First-principles data

Calculations on cuprous sulfide (space group Cmcm) with HSE06 yield a unit cell volume (Z = 4) of 206.0 Å³ and a volume per atom of 17.17 Å³.
Calculations on Tl7TcP8O16F16 (space group C2/m) with r²SCAN+rVV10 yield a unit cell volume of 1541 Å³, a number of formula units Z of 2 and a volume per atom of 16.05 Å³.
With PBE, we obtain for MnTaO4 (space group P2/c) a unit cell volume of 134.0 Å³ and a number of atoms in the cell of 12.
Calculations on InBrI2 (space group P-1) with rVV10 yield a unit cell volume (8 atoms) of 330.2 Å³.
With SevenNet-l3i5 (machine-learned potential), we obtain for Zr6InZn (space group Pm-3) a unit cell volume of 175.0 Å³ and a number of formula units Z of 1.
Calculations on lutetium tantalate (space group Pc) with SevenNet-0 (machine-learned potential) yield a unit cell volume of 147.9 Å³, a number of formula units Z of 2 and a volume per atom of 12.33 Å³.
With vdW-DF, we obtain for NbVN2 (space group Pmm2) a unit cell volume of 40.76 Å³ and a number of formula units Z of 1.
With PBEsol, we obtain for NiZnAl2 (space group P4_2/mnm) a unit cell volume (16 atoms) of 236.8 Å³ and a volume per atom of 14.80 Å³.
With r2SCAN, we obtain for RuZn3 (space group P63/mmc) a unit cell volume of 107.2 Å³ and a number of formula units Z of 2.
With SOGGA11, we obtain for Pd3Al2Sn3 (space group R-3m) a unit cell volume (hexagonal axes) of 470.3 Å³ and a number of atoms in the cell of 24.
With TM, we obtain for PdAu3 (space group Fmmm) a unit cell volume (Z = 4) of 263.1 Å³.
With r²SCAN+rVV10, we obtain for MgV8O20 (space group Pm) a unit cell volume of 353.8 Å³, a number of atoms in the cell of 29 and a volume per atom of 12.20 Å³.
With SevenNet-l3i5 (machine-learned potential), we obtain for antiperovskite Y3AlC a unit cell volume of 117.1 Å³, a number of atoms in the cell of 5 and a volume per atom of 23.43 Å³.
Calculations on InGa5P3As3 (space group Pm) with GFN1-xTB (tight binding) yield a unit cell volume of 281.3 Å³ and a number of formula units Z of 1.
With r2SCAN, we obtain for MgPtO3 (space group C2/m) a unit cell volume (Z = 4) of 232.8 Å³.
Calculations on CaNiO3 (space group P6_3mc) with r2SCAN yield a unit cell volume of 112.2 Å³ and a number of formula units Z of 2.